Simulation summary

A vanadium-on-W substitution in Ba$_{2}$SrWO$_{6}$ (#148) (at the allowed chemical potentials that minimize its formation energy) was studied in r²SCAN with HSE06 band edges, where its formation energy with Fermi level at valence band top (charge -1) equals 3.34 eV and its formation energy with Fermi level at valence band top (charge -2) equals 7.10 eV.
Na$_{9}$LuSi$_{4}$S$_{12}$ (#5) was studied in r2SCAN, where its energy above hull equals 0.0 meV/atom, its cohesive energy equals 3.96 eV/atom and its density equals 2.65 g/cm³.
Within r²SCAN's bands fitted to HSE06's (with spin-orbit coupling), La3CuSnSe7 (P63) is found to have a band gap of the bands used, in HSE06 with spin-orbit coupling of 2.05 eV.
TaAu (P4/nmm) (-2.4% uniaxial strain along [100]) was studied in HSE06, where its lowest optical phonon at the zone centre (negative if imaginary) equals 45.74 cm⁻¹.
Within r²SCAN+U+rVV10, Cr$_{3}$O$_{8}$ (#12) is found to have a shear modulus of 25 GPa and a Young's modulus of 60 GPa.
Within r²SCAN+rVV10, the chalcopyrite copper aluminium ditelluride (110) surface is found to have a surface semilocal ionisation energy of 4.99 eV and a surface semilocal electron affinity of 3.31 eV.
Within PBEsol, Rh2CdIn3 (Fmmm) is found to have a longitudinal speed of sound in a polycrystal of 4.424 km/s, a transverse speed of sound in a polycrystal of 2.341 km/s and an elastic Debye temperature of 283.9 K.
NbCo (#62) was studied in r2SCAN, where its absorption of a small sphere in water (400 to 700 nm) equals 8.8 μm²/μm³ and its absorption of a small sphere in water (700 to 1350 nm) equals 3.0 μm²/μm³.
Within r2SCAN, FeMo$_{3}$S$_{4}$ (#2) is found to have an elastic constant (C45) of 0.8 GPa, an elastic constant (C46) of 9.3 GPa and an elastic constant (C56) of 16.5 GPa.
AgMnF5 (C2/c) was studied in r²SCAN+U, where its states at the Fermi level per eV per atom of its element (Ag 4d) equals 0.79, its states at the Fermi level per eV per atom of its element (Mn 3d) equals 0.19 and its states at the Fermi level per eV per atom of its element (F 2p) equals 0.066.
Within HSE06, the Nb$_{2}$VSe$_{4}$ (010) surface (#12) (3.4 Å thick film) (remark: not the ground state; doubtful) is found to have a calculated band gap of 1.0 eV.
Mn$_{2}$Si$_{4}$O$_{11}$ (#2) was studied in HSE06, where its sizes of the largest moments within atomic spheres (Mn) equals 3.21 μB.
Within PBEsol, GaAlPAs (#25) ((001) biaxial strain, ε = -2%) is found to have a lowest optical phonon at the zone centre (negative if imaginary) of 88.78 cm⁻¹, a mean electronic relative permittivity of 10.28 and a long-wavelength refractive index (mean over directions) of 3.207.
RbYScBr6 (P-31c) was studied in HSE06, where its calculated least direct gap equals 1.54 eV.
A Nb-on-Mg substitution ($\mathrm{Nb_{Mg}}$) in chalcopyrite magnesium germanium diarsenide (1 of 10 replaced) was studied in DD-RSH-CAM (remark: doubtful), where its calculated widest gap near the Fermi level equals 0.535 eV.
Within r2SCAN, Sc4RhPd2 (R-3m) is found to have a shear modulus of 42.9 GPa, a Young's modulus of 113 GPa, a Poisson ratio of 0.31, a density of 6.05 g/cm³, a hydrostatic bulk modulus of 101 GPa and a universal anisotropy index of 0.68.